Computed values

1. rhombohedral ZnSiO<sub>3</sub> (R3m): r2SCAN meta-GGA volume of the conventional unit cell (hexagonal axes) 140.9 Å³, number of atoms in the cell 15
2. triclinic Fe<sub>10</sub>V<sub>9</sub>O<sub>30</sub> (P1): r2SCAN+U volume of the unit cell 502.2 Å³, number of atoms in the cell 49
3. rhombohedral LiAgCl<sub>2</sub> (R-3m): r2SCAN meta-GGA cell volume (hexagonal axes, 12 atoms) 230.6 Å³, volume per atom 19.22 Å³
4. CaSb2Se2F4 (I4/mmm): r2SCAN meta-GGA unit cell volume 302.2 Å³, number of formula units Z 2
5. rhombohedral Ba<sub>2</sub>GeI<sub>6</sub> (R-3m): DFT-LDA unit-cell volume (hexagonal axes) 1136 Å³, number of formula units Z 3
6. rhombohedral BaCu<sub>4</sub>Sb<sub>2</sub> (R-3m): PET-MAD-S 1.6 (machine-learned potential) unit cell volume (hexagonal axes) 428.9 Å³, number of formula units Z 3
7. Na2MnSnS4 (P2/m): DFT (PBE) unit-cell volume 164.5 Å³, number of atoms in the cell 8
8. rhombohedral La<sub>2</sub>PtS (R-3m): PET-OMat-S (machine-learned potential) cell volume (hexagonal axes, Z = 3) 326.4 Å³
9. hexagonal TaReB (P-62m): DFT (PBE) cell volume (18 atoms) 227.5 Å³, volume per atom 12.64 Å³
10. trigonal LiNa<sub>2</sub>F<sub>6</sub> (P321): DFT (PBEsol) volume of the unit cell (9 atoms) 102.6 Å³
11. monoclinic Ca<sub>2</sub>MoO<sub>5</sub> (C2): DFT (PBEsol) unit cell volume (Z = 2) 236.7 Å³
12. IrCu3 (Cmmm): DFT (PBEsol) volume of the conventional unit cell (8 atoms) 97.93 Å³, volume per atom 12.24 Å³
13. Hf2MoIn (P4/mmm): MACE-MPA-0 (machine-learned potential) unit cell volume 79.85 Å³, number of atoms in the cell 4
14. tetragonal HfNb<sub>2</sub>Si<sub>2</sub> (P4/mbm): r2SCAN meta-GGA unit-cell volume (Z = 2) 164.0 Å³
15. HfTiO4 (I41md): TM volume of the conventional unit cell (24 atoms) 276.2 Å³, volume per atom 11.51 Å³
16. Hf3ZrN4 (C2/m): DFT (PBEsol) conventional cell volume 183.6 Å³, number of formula units Z 2
17. monoclinic HfSeS<sub>4</sub> (P2/m): PET-OMAD-S+D3(BJ) (machine-learned potential) unit-cell volume 119.8 Å³, number of atoms in the cell 6, volume per atom 19.96 Å³
18. TiPd5Si4 (P4/mmm): HSEsol cell volume V 139.3 Å³, number of formula units Z 1
19. cubic Zn<sub>2</sub>La (Fd-3m): PET-OMAD-S (machine-learned potential) unit cell volume 476.6 Å³, number of formula units Z 8
20. rhombohedral NaInSe<sub>2</sub> (R-3m): MACE-MPA-0 (machine-learned potential) volume of the conventional unit cell (hexagonal axes, Z = 3) 295.9 Å³
21. trigonal InSb<sub>4</sub>Te<sub>7</sub> (P-3m1): optB86b-vdW unit cell volume 385.0 Å³, number of atoms in the cell 12
22. BaNi4Ge4 (I4/m): r2SCAN meta-GGA unit cell volume (18 atoms) 298.6 Å³
23. cubic Laves phase CaPt<sub>2</sub>: DFT (PBE) cell volume (Z = 8) 458.6 Å³
24. MgFe2Al9 (P6/mmm): r2SCAN meta-GGA cell volume V 192.0 Å³, number of atoms in the cell 12